[B3LYP] zircon-type TmPO4: conventional cell volume = 282.5 Å³, number of formula units Z = 4
[r2SCAN] Cu2CdSiS2Te2 [C2]: unit cell volume = 371.5 Å³, number of formula units Z = 2
[r2SCAN] Ta2Mo2CN [P-3m1]: unit cell volume = 78.38 Å³, number of atoms in the cell = 6
[PBE] Na3VB6O13 [P212121] (remark: it relaxed far from the starting structure): unit cell volume (Z = 4) = 1036 Å³, volume per atom = 11.26 Å³
[PET-OMat-S (machine-learned potential)] Ba2SrMg2As4 [C2/m]: unit cell volume = 524.1 Å³, number of formula units Z = 2
[PET-OMat-S (machine-learned potential)] In4As3Sb [Pc]: unit cell volume = 501.1 Å³, number of formula units Z = 2
[PBE+D3(BJ)] TiSnS4 [C2/m]: unit cell volume = 245.4 Å³, number of formula units Z = 2
[WC] ScGaAl2N4 [P-42m]: unit cell volume = 93.80 Å³, number of formula units Z = 1
[r2SCAN] ZrTaSi [I4/mmm]: cell volume V = 217.8 Å³, number of formula units Z = 4
[r²SCAN+rVV10] Tl2Hg3Cd5Te9 [Cm]: unit-cell volume = 1305 Å³, number of formula units Z = 2
[SevenNet-0 (machine-learned potential)] MgMn2C [R3m]: conventional cell volume (hexagonal axes) = 142.4 Å³, number of formula units Z = 3, volume per atom = 11.87 Å³
[WC] C15 YIr2 [Fd-3m]: unit cell volume = 422.6 Å³, number of formula units Z = 8, volume per atom = 17.61 Å³
[vdW-DF2] Ta5Nb3Mn4In4 [I4mm]: unit-cell volume = 589.4 Å³, number of formula units Z = 2
[PBE+D3(BJ)] Pt2SSeTe2 [P3m1]: unit cell volume = 128.6 Å³, number of atoms in the cell = 6
[MS-B86bl] Pb3ZnSe4 [I-42m]: cell volume V = 569.7 Å³, number of formula units Z = 2
[PBEsol] Ir2FeNi [I-4m2]: unit cell volume = 99.48 Å³, number of formula units Z = 2
[r²SCAN+rVV10] NaCl-type CuCl: unit cell volume (Z = 4) = 128.6 Å³
[rVV10] SnPt2STe4Se [Cm]: volume of the unit cell = 477.6 Å³, number of formula units Z = 2
[r²SCAN+U] Zn2NiTeO6 [C2/c]: cell volume (40 atoms) = 434.0 Å³, volume per atom = 10.85 Å³
[r²SCANh] BeClF [P21/c]: unit cell volume = 232.0 Å³, number of formula units Z = 4, volume per atom = 19.33 Å³
[r²SCAN+D3(BJ)] MgTiZn [P4/nmm]: volume of the unit cell = 102.2 Å³, number of atoms in the cell = 6
[r2SCAN] low cristobalite (SiO2): cell volume V = 172.7 Å³, number of atoms in the cell = 12
[r²SCAN+D3(BJ)] IF3 [Cmc21] (remark: doubtful): unit cell volume = 276.6 Å³, number of formula units Z = 4
[HSEsol] rock salt BaSe [Fm-3m]: unit cell volume = 282.8 Å³, number of atoms in the cell = 8